Computed values

| Compound | Symmetry | Theory | Result |
|---|---|---|---|
| Ga2NAs | P3m1, no. 156 | PET-OMAD-S (machine-learned potential) | volume of the unit cell (8 atoms) 132.7 Å³ |
| Sb(NH3)Cl5 | Cm, no. 8 | r2SCAN+D4 | volume of the unit cell (Z = 4) 904.8 Å³; volume per atom 22.62 Å³ |